First-principles data

[LDA] ilmenite sodium niobium oxide: net magnetic moment = 0.00 μB/formula unit
[r²SCAN+rVV10] Cs2NaCaH5 [I4mm]: net magnetic moment = 0.00 μB per formula unit